Calculated properties

We ran HSE06 hybrid DFT on migration of the H interstitial in bixbyite In₂O₃ (1+ charge state) (remark: this method missed its lab check) and found that its migration barrier in all three dimensions is 0.82 eV.

We ran r2SCAN meta-GGA on migration of the Te(As)–v(As) pair in zinc-blende GaAs (2+ charge state) (remark: The guest and the vacancy have formal charges of one sign, so they may repel, and be kept together only by the definition; The lowest form's or the saddle's largest moves, in the smaller cell and then in HSE06, add up to over 0.8 Å, so HSE06's value is less sure) and found that its energy barrier for three-dimensional migration is 2.77 eV.

We ran RPA+ on HSE06's orbitals on La migration by the interstitial mechanism in HfO2 (polar orthorhombic, charge +3) (remark: In r2SCAN a form with the displaced host atom further from the guest, or the host further rearranged, lies up to 0.3 eV below the lowest compact form; The r2SCAN search in 96 sites also met a path whose top is at only about 2.9 eV; r2SCAN's value in the smaller cell, where this and the later corrections are taken, differs from the larger cell's by 0.22 eV; this method missed its lab check) and found that its barrier height for migration in the [0 0 1] direction is 3.30 eV.

When La migration by the interstitial mechanism in SiC (4H, charge +3) is calculated with RPA+ on r²SCAN's orbitals (remark: this method missed its lab check), the barrier height for (0 0 1) in-plane migration is 2.63 eV.